DFT results

At the HSEsol level, Eu3Sb4S9 (space group Pnma) shows a cell volume of 1520 Å³ and a number of atoms in the cell of 64.